1. Bi9Pb8Te9 (C2/m, No. 12): r²SCAN+rVV10 cell volume 1788 Å³, number of formula units Z 2, volume per atom 34.38 Å³
2. WNbRuCu (P2/m): HSE06 hybrid DFT volume of the unit cell (Z = 1) 58.49 Å³, volume per atom 14.62 Å³
3. 6H-ZnS: vdW-DF unit cell volume 260.2 Å³, number of formula units Z 6
4. Li6TeS2 (P-31m, No. 162): HSE06 hybrid DFT unit cell volume (9 atoms) 189.6 Å³
5. Ni5GeSn (P4/mmm): BLYP volume of the conventional unit cell (Z = 1) 99.48 Å³, volume per atom 14.21 Å³
6. ZrSb (P63/mmc, No. 194): r2SCAN meta-GGA cell volume (4 atoms) 102.2 Å³
7. RbKH2 (P4/mmm): TPSS unit-cell volume 101.4 Å³, number of formula units Z 1
8. L12 Co3Al: MEAM (force field) cell volume V (4 atoms) 47.74 Å³
9. CdNa2GeSe4 (I-4, No. 82): vdW-DF3-opt1 volume of the conventional unit cell (Z = 2) 442.5 Å³
10. NbSi7O16 (P1, No. 1): r2SCAN meta-GGA unit cell volume (24 atoms) 381.4 Å³, volume per atom 15.89 Å³
11. SnGe3Se2S2 (Pm): rev-vdW-DF2 volume of the unit cell 185.3 Å³, number of formula units Z 1
12. Pt4GdP6 (C2/c, No. 15): PBE+U unit-cell volume (44 atoms) 765.6 Å³
13. C3Si5 (P-4m2, No. 115): DFT-LDA unit cell volume (Z = 1) 95.68 Å³
14. CaPdGa (P21/c): HSE06 hybrid DFT volume of the unit cell (Z = 4) 253.2 Å³
15. Sr2As6O11 (P1): r2SCAN meta-GGA unit cell volume 300.6 Å³, number of atoms in the cell 19
16. PtTe (R-3m, No. 166): r²SCAN+D4 volume of the conventional unit cell (hexagonal axes) 276.4 Å³, number of formula units Z 6
17. SeO2 (P41212, No. 92): DFT (PBE) cell volume 193.8 Å³, number of atoms in the cell 12
18. TaHgO3 (P41212, No. 92): DFT (PBEsol) cell volume (40 atoms) 595.2 Å³
19. Ta2ZrHfSi2 (I4mm, No. 107): DFT (PBEsol) volume of the unit cell 210.9 Å³, number of formula units Z 2
20. HfAgGeO5 (C2/c, No. 15): r2SCAN meta-GGA cell volume V 417.3 Å³, number of formula units Z 4
21. PdPt6Zn2 (C2/m): r2SCAN meta-GGA volume of the conventional unit cell (Z = 2) 267.7 Å³
22. CuGaTeS (Cc): DFT (PBEsol) volume of the conventional unit cell (16 atoms) 354.9 Å³, volume per atom 22.18 Å³
23. W2TaCN2 (Cm, No. 8): r²SCAN+D3(BJ)-ATM unit cell volume 124.7 Å³, number of atoms in the cell 12
24. MgGeO3 (R32, No. 155): r2SCAN meta-GGA unit cell volume (hexagonal axes) 288.0 Å³, number of atoms in the cell 30
25. Cs2ScTa2O8 (P4/mmm): MACE-MPA-0 (machine-learned potential) unit cell volume (Z = 1) 226.2 Å³
26. Ag5Hf (P4/mmm, No. 123): vdW-DF2 volume of the unit cell 122.9 Å³, number of atoms in the cell 6
27. Sn2LaBaO6 (P4/mmm, No. 123): PET-OMat-S (machine-learned potential) unit-cell volume 150.8 Å³, number of atoms in the cell 10, volume per atom 15.08 Å³
28. Sn8PtIn3 (Pm-3m, No. 221): SevenNet-l3i5 (machine-learned potential) unit cell volume 369.5 Å³, number of formula units Z 1
29. CaMg2Bi2 (P-3m1): TPSS conventional cell volume 152.0 Å³, number of formula units Z 1
30. ScF3 (Pm-3m, No. 221): r2SCAN meta-GGA volume of the unit cell 65.44 Å³, number of formula units Z 1, volume per atom 16.36 Å³
31. MgYO4 (Cm): MACE-MPA-0 (machine-learned potential) cell volume 152.0 Å³, number of atoms in the cell 12
32. CuAu-ordered Ga2PAs: SevenNet-0 (machine-learned potential) cell volume 88.57 Å³, number of formula units Z 1, volume per atom 22.14 Å³